First-principles data

r²SCAN predicts that Cr1 Mg3 N8 Ta3 (space group R-3m, #166) has a paramagnetic Curie temperature θp of -136 K. r2SCAN+U predicts that O8 P2 Sb1 V1 (space group P21/m, #11) has a paramagnetic Curie temperature θp of -6.9 K. r²SCAN gives Mn4 Nb2 O9 (space group Cc, #9) a paramagnetic Curie temperature θp of -299 K. Experimentally, Mn4 Nb2 O9 (P-3c1) has a Curie-Weiss temperature of -250 K (magnetic susceptibility). r²SCAN gives Co1 Hf2 Sc1 (space group Cmcm, #63) a paramagnetic Curie temperature θp of 20 K. r²SCAN predicts that Gd1 O16 V4 Y3 (space group C222, #21) has a paramagnetic Curie temperature θp of 0.056 K. r2SCAN+U gives Ni1 O6 Te1 Ti1 (space group P-31c, #163) a paramagnetic Curie temperature θp of -18 K. r2SCAN+rVV10 gives C4H8CuO6 (space group P-1, #2) a paramagnetic Curie temperature θp of -99 K. r²SCAN gives Ag1 O6 Pd1 Pt2 (space group Cmmm, #65) a paramagnetic Curie temperature θp of 102 K. r2SCAN+U+rVV10 predicts that Ag1 Br4 Fe1 (space group P-42c, #112) has a paramagnetic Curie temperature θp of -52 K. r2SCAN+U+rVV10 gives Br6 Rb1 Ti2 (space group C2/m, #12) a paramagnetic Curie temperature θp of 436 K.